When Ge2BiGaSe5 (space group P3m1) is calculated with rev-vdW-DF2, the volume of the conventional unit cell is 216.3 Å³, the number of formula units Z is 1 and the volume per atom is 24.04 Å³.